DFT results

Formula	Space group	Method	Result	experiment
molybdenum diselenide	P31m	r2SCAN+rVV10	density 6.64 g/cm³; energy relative to the most stable decomposition products 173 meV per atom; cohesion energy 4.38 eV per atom	MoSe2 (P63/mmc): density 6.9 g/cm³, cohesive energy 4.55 eV per atom (heats of formation)
lithium fluoride	P63/mmc	r2SCAN meta-GGA	density 2.31 g/cm³; energy relative to the most stable decomposition products 25 meV per atom; cohesion energy 4.37 eV per atom	LiF (Fm-3m): density 2.6 g/cm³ (single crystal, 293 K), cohesive energy 4.45 eV per atom (from formation heats)
LiH2PO4·H2O	C2	r2SCAN+D4	density 1.85 g/cm³; energy relative to the most stable decomposition products 45 meV per atom	-
selenium	R-3	DFT (PBE)	density 4.68 g/cm³; energy relative to the most stable decomposition products 210 meV per atom; cohesion energy 2.42 eV per atom; density of states at the Fermi energy 0.37 per eV per atom	Se (P3121): cohesive energy 52 kcal/mol (enthalpy of atomisation at 298 K); Se (hexagonal, P3121): density 4.8088 g/cm³ (299 K, X-ray density)
orthorhombic SiSe2	Ibam	r2SCAN+rVV10	density 3.68 g/cm³; energy relative to the most stable decomposition products 15 meV per atom; cohesion energy 3.90 eV per atom	density 3.65 g/cm³; SiSe2 (phase not stated): cohesive energy 3.61 eV per atom (heats of formation)
FrB3O5	P41	r2SCAN meta-GGA	density 3.93 g/cm³; energy relative to the most stable decomposition products 25 meV per atom	-
HfTaTeI7	P2	r2SCAN+D4	density 5.86 g/cm³; energy relative to the most stable decomposition products 44 meV per atom	-
vanadium tetrachloride	P-43m	r2SCAN+rVV10	density 2.27 g/cm³; energy relative to the most stable decomposition products 13 meV per atom; cohesion energy 3.48 eV per atom	-
Hf2CSe	P63/mmc	r2SCAN meta-GGA	density 11.73 g/cm³; energy relative to the most stable decomposition products -99 meV per atom; cohesion energy 7.02 eV per atom; density of states at the Fermi energy 0.15 per eV per atom	-
KZnSb	P63/mmc	r2SCAN meta-GGA	density 4.02 g/cm³; energy relative to the most stable decomposition products -107 meV per atom; cohesion energy 2.15 eV per atom	-
beta-sodium ferrite	-	r2SCAN+U	density 3.39 g/cm³; energy relative to the most stable decomposition products -53 meV per atom	density 3.36 g/cm³ (β, orthorhombic, calculated from X-ray cell)
CaPdBN	P4/nmm	r2SCAN meta-GGA	density 5.28 g/cm³; energy relative to the most stable decomposition products 12 meV per atom; cohesion energy 5.33 eV per atom; density of states at the Fermi energy 0.09 per eV per atom	-
NaCaCu2O4	Amm2	rev-vdW-DF2	density 4.25 g/cm³; energy relative to the most stable decomposition products 62 meV per atom; density of states at the Fermi energy 0.23 per eV per atom	-
CsAuSb	C2/m	r2SCAN meta-GGA	density 6.93 g/cm³; energy relative to the most stable decomposition products 23 meV per atom	-
NaCu5V2S8	I-4m2	r2SCAN meta-GGA	density 3.37 g/cm³; energy relative to the most stable decomposition products 48 meV per atom; cohesion energy 4.10 eV per atom	-
ScNbP2	P63/mmc	r2SCAN meta-GGA	density 4.83 g/cm³; energy relative to the most stable decomposition products 99 meV per atom; cohesion energy 5.61 eV per atom; density of states at the Fermi energy 0.10 per eV per atom	-
Ba2LuNbO6	C2/m	r2SCAN meta-GGA	density 7.19 g/cm³; energy relative to the most stable decomposition products -85 meV per atom; cohesion energy 6.60 eV per atom	-
CaThF6	Cmmm	DFT (PBEsol)	density 6.39 g/cm³	-
vacancy-ordered double perovskite thallium zirconium chloride	Fm-3m	r2SCAN+rVV10	density 4.85 g/cm³; energy relative to the most stable decomposition products -81 meV per atom; cohesion energy 3.88 eV per atom	density 4.65 g/cm³
TbZnSbTe	P3m1	r2SCAN meta-GGA	density 6.65 g/cm³; energy relative to the most stable decomposition products 39 meV per atom	-
EuAlF5	C2/c	DFT (PBE)	density 4.26 g/cm³; energy relative to the most stable decomposition products 7 meV per atom; cohesion energy 5.22 eV per atom	-
GdO(OH)	P21/m	r2SCAN meta-GGA	density 6.81 g/cm³; energy relative to the most stable decomposition products -27 meV per atom; cohesion energy 5.79 eV per atom	-
europia	R-3c	r2SCAN meta-GGA	density 7.53 g/cm³; energy relative to the most stable decomposition products 78 meV per atom; cohesion energy 5.64 eV per atom	Eu2O3 (body-centred cubic, Ia-3): density 7.42 g/cm³; Eu2O3 (monoclinic, C2/m): cohesive energy 5.69 eV per atom (atomization enthalpy at 298 K, thermochemical cycle)
CsV4Sb12	Im-3	r2SCAN meta-GGA	density 6.48 g/cm³; energy relative to the most stable decomposition products 98 meV per atom; cohesion energy 3.06 eV per atom; density of states at the Fermi energy 0.81 per eV per atom	-